Calculated properties

compound, space group, functional, result
C7H4N3OTl, P-1, r2SCAN+rVV10, "electrons per atom (filled shells, O 2p) 4.5; band centre from the valence band top (filled shells, O 2p) -3.68 eV; electrons per atom (filled shells, N 2p) 3.3; band centre from the valence band top (filled shells, N 2p) -4.37 eV; electrons per atom (filled shells, H 1s) 0.7; band centre from the valence band top (filled shells, H 1s) -6.60 eV"
Mg3Ni2PtIn3, P-62m, DFT-r2SCAN, "electrons per atom (filled shells, In 5p) 2.7; band centre from the Fermi level (filled shells, In 5p) -3.26 eV"
Co2Ti2Sc, P4/mbm, DFT-r2SCAN, "electrons per atom (filled shells, Sc 3d) 1.9; band centre from the Fermi level (filled shells, Sc 3d) -1.76 eV; electrons per atom (filled shells, Ti 3d) 3.0; band centre from the Fermi level (filled shells, Ti 3d) -1.79 eV; electrons per atom (filled shells, Co 3d) 7.9; band centre from the Fermi level (filled shells, Co 3d) -2.05 eV"
MgCsAt3, P6_3/mmc, r2SCAN+rVV10, "electrons per atom (filled shells, Cs 5p) 6.0; band centre from the valence band top (filled shells, Cs 5p) -8.13 eV; electrons per atom (filled shells, At 6p) 5.6; band centre from the valence band top (filled shells, At 6p) -1.54 eV"
InTaRh2, P4/mmm, DFT-r2SCAN, "electrons per atom (filled shells, Rh 4d) 8.3; band centre from the Fermi level (filled shells, Rh 4d) -2.94 eV; electrons per atom (filled shells, Ta 5d) 3.7; band centre from the Fermi level (filled shells, Ta 5d) -2.93 eV; electrons per atom (filled shells, In 5s) 1.0; band centre from the Fermi level (filled shells, In 5s) -6.86 eV"
RbTbIn2I6, R3, r2SCAN+rVV10, "electrons per atom (filled shells, I 5p) 5.4; band centre from the valence band top (filled shells, I 5p) -2.18 eV"
C8H6N6NiZn, C2/c, r2SCAN+rVV10, "electrons per atom (filled shells, N 2p) 3.7; band centre from the valence band top (filled shells, N 2p) -3.67 eV; electrons per atom (filled shells, H 1s) 0.6; band centre from the valence band top (filled shells, H 1s) -5.37 eV"
NaH4PO8S, P2_1, r2SCAN+rVV10, "electrons per atom (filled shells, O 2p) 5.0; band centre from the valence band top (filled shells, O 2p) -2.91 eV"
Ga6Rh5Co, Immm, DFT-r2SCAN, "electrons per atom (filled shells, Ga 4p) 2.1; band centre from the Fermi level (filled shells, Ga 4p) -4.83 eV"
Ru3La11C18, R-3, DFT-r2SCAN, "electrons per atom (filled shells, La 5d) 1.8; band centre from the Fermi level (filled shells, La 5d) -3.35 eV; electrons per atom (filled shells, La 4f) 0.2; band centre from the Fermi level (filled shells, La 4f) -2.57 eV; electrons per atom (filled shells, Ru 4d) 7.0; band centre from the Fermi level (filled shells, Ru 4d) -3.59 eV"
ScHf4In5, P4/mmm, DFT-r2SCAN, "electrons per atom (filled shells, Sc 3d) 1.9; band centre from the Fermi level (filled shells, Sc 3d) -1.40 eV; electrons per atom (filled shells, Hf 5d) 3.1; band centre from the Fermi level (filled shells, Hf 5d) -1.79 eV; electrons per atom (filled shells, In 5s) 1.0; band centre from the Fermi level (filled shells, In 5s) -6.28 eV"
serrabrancaite (MnPO4·H2O), -, r2SCAN+U, "electrons per atom (filled shells, O 2p) 5.0; band centre from the valence band top (filled shells, O 2p) -3.49 eV"